{"formula": "K2NaAgF4", "sg": "P2/m", "xc": "r2SCAN", "unit cell volume [Å³]": 127.8, "number of formula units Z": 1}
{"formula": "Cd2 Cs3 F9 Mn1", "sg": "P-3m1", "xc": "r2SCAN+U", "unit cell volume (15 atoms) [Å³]": 259.8}
{"formula": "P1 Si1", "sg": "Cm", "xc": "vdW-DF3-opt1", "unit cell volume (Z = 4) [Å³]": 161.8, "volume per atom [Å³]": 20.22}
{"formula": "ZrSi2", "sg": "Fm-3m", "xc": "r2SCAN", "unit cell volume (12 atoms) [Å³]": 248.7}
{"formula": "antiperovskite AlY3C", "xc": "MACE-MPA-0 (machine-learned potential)", "unit cell volume [Å³]": 115.2, "number of atoms in the cell": 5, "volume per atom [Å³]": 23.04}
{"formula": "Fe3 Ni1 S6", "sg": "R-3", "xc": "PBEsol", "unit cell volume (hexagonal axes, Z = 3) [Å³]": 421.8}
{"formula": "C1 N2 Ta2 Zr1", "sg": "P3m1", "xc": "OFR2", "unit cell volume [Å³]": 67.44, "number of atoms in the cell": 6}
{"formula": "CsLaIn2Br6", "sg": "R3", "xc": "WC", "unit cell volume (hexagonal axes) [Å³]": 1219, "number of formula units Z": 3}
{"formula": "calcite-type FeBO3", "sg": "R-3c", "xc": "RPBE", "unit cell volume (hexagonal axes) [Å³]": 284.7, "number of formula units Z": 6}
{"formula": "O1 Sc2", "sg": "P6_3mc", "xc": "r2SCAN+D3(BJ)", "unit cell volume [Å³]": 91.93, "number of formula units Z": 2}
{"formula": "Cu1 Ir5", "sg": "P4/mmm", "xc": "r2SCAN", "unit cell volume (Z = 1) [Å³]": 82.97}
{"formula": "Hg1 Te1", "sg": "P6_3mc", "xc": "PBE+D3", "unit cell volume (Z = 4) [Å³]": 286.1}
{"formula": "Ga2 O3", "sg": "Pnma", "xc": "SevenNet-0+D3(BJ) (machine-learned potential)", "unit cell volume (Z = 4) [Å³]": 230.8}
{"formula": "Al1 Hf6 P2", "sg": "I222", "xc": "r2SCAN+rVV10", "unit cell volume (Z = 4) [Å³]": 654.8, "volume per atom [Å³]": 18.19}
{"formula": "Cd4 Se3 Te1", "sg": "R3m", "xc": "PET-OMat-S (machine-learned potential)", "unit cell volume (hexagonal axes) [Å³]": 754.7, "number of formula units Z": 3}
{"formula": "Ge1 Li2 Te4 Zn1", "sg": "I-42m", "xc": "PBEsol", "unit cell volume (16 atoms) [Å³]": 458.8}